Computed values

Within r2SCAN + spin-orbit coupling, holes in K2Pt(CN)6 (P-31m) (remark: The holes are so heavy that they may hop rather than move in bands, which the calculation assumes) is found to have a Seebeck coefficient at 300 K (doping 1e+18 per cm³) of 746 μV/K, a Seebeck coefficient at 300 K (doping 1e+19 per cm³) of 547 μV/K, a Seebeck coefficient at 300 K (doping 1e+20 per cm³) of 348 μV/K and a Seebeck coefficient at 300 K (doping 1e+21 per cm³) of 140 μV/K.